Zr2Co2In intermetallic [Cmmm] by DFT (r2SCAN) → zz component of the Zr electric-field-gradient tensor in its principal axis system -3.88 ×10²¹ V/m², EFG asymmetry (Zr) 0.29, unsigned quadrupole coupling constant (QCC) of Zr 16.5 MHz, position of the highest-frequency peak in the zirconium NQR spectrum 4.88 MHz, zz component of the Co electric-field-gradient tensor in its principal axis system 3.63 ×10²¹ V/m², EFG asymmetry (Co) 0.37
Y6Bi2AsTe3 [C2/m] by r2SCAN+rVV10 → zz component of the Bi electric-field-gradient tensor in its principal axis system 4.78 ×10²¹ V/m², EFG asymmetry (Bi) 0.69, unsigned quadrupole coupling constant (QCC) of Bi 48.8 MHz, position of the highest-frequency peak in the bismuth NQR spectrum 7.80 MHz, zz component of the As electric-field-gradient tensor in its principal axis system -2.61 ×10²¹ V/m², EFG asymmetry (As) 0.09
IrCuAu intermetallic [P4/nmm] by DFT (r2SCAN) → zz component of the Cu electric-field-gradient tensor in its principal axis system 0.13 ×10²¹ V/m², EFG asymmetry (Cu) 0.00, unsigned quadrupole coupling constant (QCC) of Cu 0.693 MHz, position of the highest-frequency peak in the copper NQR spectrum 0.346 MHz
Ba2IrAl intermetallic [R3m] by r2SCAN+rVV10 → zz component of the Al electric-field-gradient tensor in its principal axis system 3.39 ×10²¹ V/m², EFG asymmetry (Al) 0.00, unsigned quadrupole coupling constant (QCC) of Al 12.0 MHz, position of the highest-frequency peak in the aluminum NQR spectrum 3.60 MHz
CsY(SeO4)2 [P-3] by DFT (r2SCAN) → zz component of the Se electric-field-gradient tensor in its principal axis system -6.30 ×10²¹ V/m², EFG asymmetry (Se) 0.00
SrCoZnP (strontium cobalt zinc phosphide) [P4/nmm] by r2SCAN+rVV10 → zz component of the P electric-field-gradient tensor in its principal axis system 0.07 ×10²¹ V/m², EFG asymmetry (P) 0.00
Mg4P6ON12 [I-43m] by DFT (r2SCAN) → zz component of the O electric-field-gradient tensor in its principal axis system 0.00 ×10²¹ V/m², zz component of the N electric-field-gradient tensor in its principal axis system 5.37 ×10²¹ V/m², EFG asymmetry (N) 0.75, unsigned quadrupole coupling constant (QCC) of N 2.66 MHz, position of the highest-frequency peak in the nitrogen NQR spectrum 2.49 MHz
Ag2BiAsS4 [Imma] by DFT (r2SCAN) → zz component of the Bi electric-field-gradient tensor in its principal axis system -3.53 ×10²¹ V/m², EFG asymmetry (Bi) 0.26, unsigned quadrupole coupling constant (QCC) of Bi 36.0 MHz, position of the highest-frequency peak in the bismuth NQR spectrum 5.97 MHz, zz component of the As electric-field-gradient tensor in its principal axis system 0.159 ×10²¹ V/m², EFG asymmetry (As) 0.56
Zn2(AsO4)(OH) [P-1] by DFT (r2SCAN) → zz component of the H electric-field-gradient tensor in its principal axis system 3.83 ×10²¹ V/m², EFG asymmetry (H) 0.03, unsigned quadrupole coupling constant (QCC) of H 0.265 MHz, position of the highest-frequency peak in the hydrogen NQR spectrum 0.200 MHz, zz component of the As electric-field-gradient tensor in its principal axis system -2.61 ×10²¹ V/m², EFG asymmetry (As) 0.63
Sc2MnGa3 intermetallic [Fmmm] by DFT (r2SCAN) → zz component of the Mn electric-field-gradient tensor in its principal axis system 7.30 ×10²¹ V/m², EFG asymmetry (Mn) 0.03, unsigned quadrupole coupling constant (QCC) of Mn 58.2 MHz, position of the highest-frequency peak in the manganese NQR spectrum 17.5 MHz
InAlSe2 [P-1] by r2SCAN+rVV10 → zz component of the In electric-field-gradient tensor in its principal axis system 3.99 ×10²¹ V/m², EFG asymmetry (In) 0.87, unsigned quadrupole coupling constant (QCC) of In 74.4 MHz, position of the highest-frequency peak in the indium NQR spectrum 11.6 MHz, zz component of the Al electric-field-gradient tensor in its principal axis system 0.62 ×10²¹ V/m², EFG asymmetry (Al) 0.94
Ca2MgIr3Ge4 (calcium magnesium iridium germanide) [P-4m2] by DFT (r2SCAN) → zz component of the Ca electric-field-gradient tensor in its principal axis system 1.49 ×10²¹ V/m², EFG asymmetry (Ca) 0.27, unsigned quadrupole coupling constant (QCC) of Ca 1.47 MHz, position of the highest-frequency peak in the calcium NQR spectrum 0.313 MHz, zz component of the Mg electric-field-gradient tensor in its principal axis system 1.03 ×10²¹ V/m², EFG asymmetry (Mg) 0.00